DFT results

PBEsol gives PtIrW2 (Pmm2, No. 25) a cell volume of 59.43 Å³ and a number of atoms in the cell of 4.
r2SCAN gives AgSc3 (Imma, No. 74) a cell volume of 356.0 Å³, a number of formula units Z of 4 and a volume per atom of 22.25 Å³.
PBE gives B27-titanium monoboride a cell volume of 85.28 Å³, a number of atoms in the cell of 8 and a volume per atom of 10.66 Å³.
r²SCAN+U gives Pu3I3Cl5 (P-62m, No. 189) a cell volume (11 atoms) of 416.1 Å³.
r²SCAN+rVV10 predicts that Cd2BaI6 (P2/c, No. 13) has a cell volume (Z = 2) of 758.0 Å³ and a volume per atom of 42.11 Å³.
MACE-MPA-0 (machine-learned potential) gives RuPdSi4 (R-3m) (remark: doubtful: it relaxed to a cell whose proportions differ from the given one's by over 8%) a cell volume (hexagonal axes) of 570.1 Å³, a number of atoms in the cell of 36 and a volume per atom of 15.84 Å³.
HISS predicts that TaVC (Cm) has a cell volume (18 atoms) of 217.9 Å³ and a volume per atom of 12.10 Å³.
PBEsol gives NbRuIrCo (Pmmm) a cell volume of 54.21 Å³ and a number of formula units Z of 1.